DFT results

Crystal, Space group, Method, Remark, Result
Zr-Ru-Sn compound ZrRu2Sn, Fm-3m, DFT (PBEsol), -, unit cell volume (Z = 4) 261.7 Å³
Ag2InSbSe4, F222, SevenNet-0 (machine-learned potential), -, unit cell volume (32 atoms) 767.6 Å³
Cs3Ru2O8 (cesium ruthenium oxide), R-3m, r2SCAN meta-GGA, -, "unit cell volume (hexagonal axes, Z = 3) 821.7 Å³; volume per atom 21.07 Å³"
Sc3H2S2, R-3m, r2SCAN meta-GGA, -, "unit cell volume (hexagonal axes, 21 atoms) 295.7 Å³; volume per atom 14.08 Å³"
CSbO3, R-3m, DFT-LDA, -, unit cell volume (hexagonal axes) 363.9 Å³; number of formula units Z 6; volume per atom 12.13 Å³
Li-Cu compound Li7Cu, Fmmm, HSE06 hybrid DFT, -, unit cell volume (Z = 4) 570.4 Å³
Ba2HfVO6 (barium hafnium vanadium oxide), I4/mmm, r2SCAN+U, -, unit cell volume 268.0 Å³; number of atoms in the cell 20
Nb-Ti-Mo compound NbTiMo4, Cmm2, HSE06 hybrid DFT, -, unit cell volume 190.0 Å³; number of formula units Z 2
MgCd2Se2Te, Cm, PET-OMAD-S (machine-learned potential), -, unit cell volume 353.3 Å³; number of formula units Z 2
Cu2InAlSeS3, P1, r2SCAN meta-GGA, -, unit cell volume 164.1 Å³; number of formula units Z 1
PtB, I41/amd, PET-MAD-S 1.6 (machine-learned potential), doubtful: it relaxed to a cell whose proportions differ from the given one's by over 8%, unit cell volume (16 atoms) 170.6 Å³
La-Zn compound LaZn, Imma, PET-MAD-S 1.6 (machine-learned potential), -, unit cell volume 197.5 Å³; number of formula units Z 4
Ag2SrGeCl6, R3, r2SCAN meta-GGA, -, unit cell volume (hexagonal axes) 796.8 Å³; number of atoms in the cell 30
Lu2Zn2O5 (lutetium zinc oxide), C2/m, r2SCAN meta-GGA, -, unit cell volume (18 atoms) 242.6 Å³
Sc4Ir7Ge6 (scandium iridium germanide), Im-3m, r2SCAN meta-GGA, -, unit cell volume (Z = 2) 540.6 Å³
Sc2Ni2SnS, R3m, DFT (PBEsol), -, "unit cell volume (hexagonal axes, Z = 3) 302.9 Å³; volume per atom 16.83 Å³"